Calculated properties

Q: What does r2SCAN give for Remeika phase Sn₁₃Co₄Sm₃ (remark: 4f levels left out)?
A: The formation energy relative to the convex hull is 37 meV per atom, the density of states at the Fermi energy is 0.36 per eV per atom, the unrenormalised electronic heat capacity coefficient is 16.8 mJ/(mol K²), the density is 8.54 g/cm3 and the DFT+SOC formation energy is -0.275 eV/atom.

Q: What does r2SCAN give for AgZr₂ (space group #129)?
A: The formation energy relative to the convex hull is 65 meV per atom, the energy of cohesion is 4.78 eV/atom, the density of states at the Fermi energy is 1.03 per eV per atom, the unrenormalised electronic heat capacity coefficient is 7.26 mJ/(mol K²) and the density is 7.60 g/cm3.

Q: What does r2SCAN give for Ni₂Sc₆Sb (space group #71)?
A: The formation energy relative to the convex hull is 50 meV per atom, the energy of cohesion is 4.48 eV/atom, the density of states at the Fermi energy is 0.76 per eV per atom, the unrenormalised electronic heat capacity coefficient is 16.02 mJ/(mol K²), the density is 4.56 g/cm3 and the DFT+SOC formation energy is -0.478 eV/atom.

Q: What does r2SCAN give for OsSmSi₃ (space group #107) (remark: 4f levels left out)?
A: The formation energy relative to the convex hull is 21 meV per atom, the density of states at the Fermi energy is 0.35 per eV per atom, the unrenormalised electronic heat capacity coefficient is 4.10 mJ/(mol K²), the density is 8.03 g/cm3 and the DFT+SOC formation energy is -0.650 eV/atom.

Task: estimate the r2SCAN result for Ga₆Hf₁₀C (space group #162).
Answer: formation energy relative to the convex hull 0.0 meV per atom, energy of cohesion 5.81 eV/atom, density of states at the Fermi energy 0.63 per eV per atom, unrenormalised electronic heat capacity coefficient 25.0 mJ/(mol K²), density 11.77 g/cm3 and DFT+SOC formation energy -0.621 eV/atom

Task: estimate the r2SCAN result for Hf₅Ge₄ (space group #193).
Answer: formation energy relative to the convex hull 28 meV per atom, energy of cohesion 5.99 eV/atom, density of states at the Fermi energy 0.36 per eV per atom, unrenormalised electronic heat capacity coefficient 7.56 mJ/(mol K²), density 11.9 g/cm3 and DFT+SOC formation energy -0.735 eV/atom

Q: What does r²SCAN+rVV10 give for Ir₂RhBa₈ (space group #12)?
A: The formation energy relative to the convex hull is 71 meV per atom, the energy of cohesion is 3.66 eV/atom, the density of states at the Fermi energy is 0.68 per eV per atom, the unrenormalised electronic heat capacity coefficient is 17.7 mJ/(mol K²), the density is 5.30 g/cm3 and the DFT+SOC formation energy is -0.110 eV/atom.

Q: What does r2SCAN give for Al₄Rh₅Ni (space group #123)?
A: The formation energy relative to the convex hull is 23 meV per atom, the energy of cohesion is 5.55 eV/atom, the density of states at the Fermi energy is 0.31 per eV per atom, the unrenormalised electronic heat capacity coefficient is 7.4 mJ/(mol K²) and the density is 8.66 g/cm3.

Q: What does r2SCAN give for Ga₃Au₄PdBa₂ (space group #115)?
A: The formation energy relative to the convex hull is 96 meV per atom, the energy of cohesion is 3.63 eV/atom, the density of states at the Fermi energy is 0.43 per eV per atom, the unrenormalised electronic heat capacity coefficient is 10.2 mJ/(mol K²), the density is 10.05 g/cm3 and the DFT+SOC formation energy is -0.602 eV/atom.

Q: What does r2SCAN give for RuInSn (space group P4/nmm)?
A: The formation energy relative to the convex hull is 36 meV per atom, the energy of cohesion is 4.14 eV/atom, the density of states at the Fermi energy is 0.29 per eV per atom, the unrenormalised electronic heat capacity coefficient is 2.04 mJ/(mol K²), the density is 9.07 g/cm3 and the DFT+SOC formation energy is -0.156 eV/atom.

Task: estimate the r²SCAN+rVV10 result for Y₆Sb₂AsSe₃ (space group #12).
Answer: formation energy relative to the convex hull 19 meV per atom, energy of cohesion 5.38 eV/atom, density of states at the Fermi energy 0.34 per eV per atom, unrenormalised electronic heat capacity coefficient 9.6 mJ/(mol K²), density 5.84 g/cm3 and DFT+SOC formation energy -1.812 eV/atom

Task: estimate the r2SCAN result for NiMgY₄ (space group #15).
Answer: formation energy relative to the convex hull 86 meV per atom, energy of cohesion 3.90 eV/atom, density of states at the Fermi energy 0.98 per eV per atom, unrenormalised electronic heat capacity coefficient 13.92 mJ/(mol K²) and density 4.38 g/cm3

Q: What does r2SCAN give for Sc₅CP₂ (space group #55)?
A: The formation energy relative to the convex hull is 24 meV per atom, the energy of cohesion is 5.40 eV/atom, the density of states at the Fermi energy is 0.58 per eV per atom, the unrenormalised electronic heat capacity coefficient is 10.88 mJ/(mol K²) and the density is 3.63 g/cm3.

Task: estimate the r2SCAN result for Zn₄CuBa (space group #12).
Answer: formation energy relative to the convex hull 110 meV per atom, energy of cohesion 2.08 eV/atom, density of states at the Fermi energy 0.45 per eV per atom, unrenormalised electronic heat capacity coefficient 6.42 mJ/(mol K²) and density 6.23 g/cm3

Q: What does r2SCAN give for GaPt₂Mg₃ (space group #72)?
A: The formation energy relative to the convex hull is 103 meV per atom, the energy of cohesion is 3.90 eV/atom, the density of states at the Fermi energy is 0.40 per eV per atom, the unrenormalised electronic heat capacity coefficient is 5.64 mJ/(mol K²), the density is 8.24 g/cm3 and the DFT+SOC formation energy is -0.647 eV/atom.

Task: estimate the r2SCAN result for Rh₂Co₃ (space group #12).
Answer: formation energy relative to the convex hull 49 meV per atom, energy of cohesion 4.99 eV/atom, density of states at the Fermi energy 0.85 per eV per atom, unrenormalised electronic heat capacity coefficient 9.95 mJ/(mol K²) and density 10.25 g/cm3